First-principles data

compound; symmetry; case; observed; method; remark; result
MoNi14Ga; P4/mmm; -; -; r2SCAN meta-GGA; -; heat of formation -0.05 eV per atom
MgMoSe4; P2/c; -; -; HSE06 hybrid DFT; -; density of states within about 0.4 eV of the Fermi energy 0.195 states/eV per atom
Ti2PdNi3Al2; P3m1; +1% [1-100] uniaxial strain; -; PBEsol+DMFT; -; "maximum long-time d-shell magnetic moment in the paramagnetic phase 0.140 μB; largest instantaneous d-electron local moment 1.622 μB; quasiparticle mass enhancement 1.189"
amorphous hafnium zirconium aluminum oxynitride (Zr/(Hf+Zr+Al) = 0.31, Al/(Hf+Zr+Al) = 0.21, N/(N+O) = 0.07); -; -; -; r2SCAN+rVV10; a learned potential made the glass; "high-frequency dielectric constant 4.45; total static dielectric constant 20.0"
BaOs2Si2; Fddd; -; -; r2SCAN meta-GGA; -; "Ba-site Vzz 11.8 ×10²¹ V/m²; ηQ(Ba) 0.62; Ba quadrupolar coupling magnitude 67.1 MHz; highest nuclear quadrupole resonance frequency of barium 35.7 MHz; Si-site Vzz 5.20 ×10²¹ V/m²; ηQ(Si) 0.78"
Sr2AuSb; Amm2; -; -; PET-OMat-S (machine-learned potential); -; lowest zone-center optical phonon frequency (negative if imaginary) 49.96 cm⁻¹
Y2CoRu3Si4; P-4m2; -; -; r2SCAN meta-GGA; -; "real permittivity ε′ at 633 nm 3.2; imaginary dielectric function ε2(633 nm) 15"
Na2MgZrSe4; P2/m; biaxial ε∥ = -0.5%, (010) plane; -; r2SCAN meta-GGA; -; lowest zone-center optical phonon frequency (negative if imaginary) 60.59 cm⁻¹
amorphous silicon boron oxynitride (B/(Si+B) = 0.07, N/(N+O) = 0.23); -; -; -; r2SCAN meta-GGA; a learned potential made the glass; static relative permittivity εr 4.657
La2Y3Mg; P-1; -; -; r2SCAN meta-GGA; -; "Mg-site Vzz 0.37 ×10²¹ V/m²; ηQ(Mg) 0.42; Mg quadrupolar coupling magnitude 1.77 MHz; highest nuclear quadrupole resonance frequency of magnesium 0.515 MHz"
RbGd2CuSe4; Cmcm; (001) surface, ending in RbCuSe over Se, from the bulk band edges; -; HSE06 hybrid DFT; -; CBM depth below vacuum 2.92 eV
Sc3In3Ga2TaO14; P321; no spin; -; r2SCAN meta-GGA; -; heat of formation -2.50 eV per atom
Ca3Ir2Ga2; Pbcm; -; -; r2SCAN meta-GGA; -; "plasma frequency ωp 1.94 eV; root-mean-square Fermi velocity 2.88 ×10⁵ m/s; ρ0 × λ 40.9 ×10⁻¹⁶ Ω m²; minimum plasma frequency 1.57 eV; maximum plasma frequency 2.34 eV; ρ × λ (best axis) 29.3 ×10⁻¹⁶ Ω m²"
Hf24Mo8C32O; Cm; spin polarisation off; -; r2SCAN meta-GGA; -; V/N 11.9 A^3/atom
KInMo2O8; P-3m1; -; -; r2SCAN meta-GGA; -; "lattice parameter along the a axis 5.835 Å; unit-cell edge length c 7.219 Å; density 3.696 g/cm^3; average nearest-neighbor distance 1.877 Å; average distance from Mo to its 4 nearest neighbors 1.764 Å"
YbOCl; R-3m; 600 K; -; r2SCAN+rVV10; -; "size of cubic forces relative to harmonic forces in per cent for classical thermal motion 22; percent 4-phonon contribution to τ⁻¹ of heat-carrying phonons 8; coherence contribution to lattice thermal conductivity in percent 2"
Ag2HgGeS4; I-42m; Ag vacancy, growth conditions giving the lowest defect formation energy; -; r2SCAN with HSE06 band edges; further charges may be stable; defect formation energy at mid-gap 0.38 eV
Ca3Sb4; Cmcm; -; -; r2SCAN+rVV10; -; absorptive part ε2 of the interband dielectric function averaged from 800 to 2500 nm 19
VRhSn; F-43m; -; -; r2SCAN meta-GGA; -; "maximum Pockels coefficient r_max 2.67 pm/V; largest EO figure of merit n³r 435 pm/V; largest electro-optic n³r normalised to the permittivity along the field 9.80 pm/V; index of refraction (n) 5.464"
ordered Mg0.8Cd0.2S; I-4m2; S self-interstitial, growth conditions giving the lowest defect formation energy; -; r2SCAN with HSE06 band edges; -; "energy of formation for net charge +3 with the electron chemical potential at the VBM 1.10 eV; energy of formation for net charge +2 with the electron chemical potential at the VBM 0.66 eV; energy of formation for net charge +1 with the electron chemical potential at the VBM 0.84 eV; energy of formation for net charge 0 with the electron chemical potential at the VBM 1.56 eV; energy of formation for net charge -1 with the electron chemical potential at the VBM 5.47 eV; energy of formation for net charge -2 with the electron chemical potential at the VBM 8.34 eV"
NiAs2O6(10-12); P-31m; outermost layer O, subsurface As, from the bulk band edges; -; r2SCAN+U; -; surface ionization energy 8.25 eV
Cu2InSn; Pmmn; started as Pmmn; -; GGA-PBEsol; -; lowest zone-center optical phonon frequency (negative if imaginary) 43.45 cm⁻¹
Ca5Cu2N4; P4/ncc; -; -; r2SCAN meta-GGA; -; "stiffness matrix element C11 109 GPa; stiffness matrix element C12 54.8 GPa; stiffness matrix element C13 42.2 GPa; stiffness matrix element C33 155 GPa; stiffness matrix element C44 29.7 GPa; stiffness matrix element C66 42.9 GPa"
baddeleyite-type HfO2; -; complex of S substituting for O and an interstitial N atom; -; PBE0; "S_O–N_i(+5) can rearrange into a lower defect; S_O–N_i(+5) may not be converged; S_O–N_i can rearrange into a lower defect; a level of S_O–N_i may be missing"; metastable (+4/+5) defect level above the top of the valence band 1.55 eV
TiGaAl; Cmcm; -; -; r2SCAN meta-GGA; -; "Ti-site Vzz -2.98 ×10²¹ V/m²; ηQ(Ti) 0.74; Ti quadrupolar coupling magnitude 17.8 MHz; highest nuclear quadrupole resonance frequency of titanium 3.60 MHz; Ga-site Vzz 7.49 ×10²¹ V/m²; ηQ(Ga) 0.92"
SrInAsO; P63mc; -; -; r2SCAN meta-GGA; -; "mean onsite force constant of the strontium atoms 83 N/m; mean onsite force constant of the indium atoms 179 N/m; mean onsite force constant of the arsenic atoms 132 N/m; mean onsite force constant of the oxygen atoms 121 N/m"
La2Pd4BiAs3; P-4m2; -; -; r2SCAN meta-GGA; -; "colour parameter L* 74; a* 0.00; b* value 1; CIELAB chroma C* 1"
VMoIr6; Fm-3m; -; -; r2SCAN meta-GGA; -; "density of states within about 0.4 eV of the Fermi energy 0.718 states/eV per atom; shear modulus (VRH average) 230.4 GPa; E_Hill 568.6 GPa; highest phonon frequency at q = 0 for the cell used in the calculation 218.7 cm⁻¹; VIr3–MoIr3 mixing energy (Pm-3m endmembers as reference) -3.656 meV atom⁻¹; νH 0.234"
L21 MgNi2Sn; -; -; -; r2SCAN meta-GGA; -; "superconducting Tc (mu* = 0.10) 0.15 K; superconducting Tc (mu* = 0.16) 0.00 K"
BaCaHfSnO6; F-43m; -; -; r2SCAN+SOC; -; "ΔSO 0.018 eV; spin splitting ΔEVB 0.00 meV; energy separation of the spin-split conduction bands 0.00 meV"
orthorhombic MoGe2; -; -; MoGe2 (phase not stated): band gap = 0 eV (metallic, no gap); PBEsol+DMFT at 600 K with a fixed double counting, paramagnetic; -; "paramagnetic DMFT band gap 0.0 eV; DMFT mass renormalization 1.10; coefficient of the T-linear electronic heat capacity per formula unit in DMFT 1.1 mJ/(mol K²); highest DMFT-calculated instantaneous local moment along the quantization axis 1.72 μB; max. long-lived local moment mz (DMFT, PM phase) 0.00 μB"
RbK(OH)Br; P21/m; -; -; r2SCAN+rVV10; -; heat of formation -1.67 eV per atom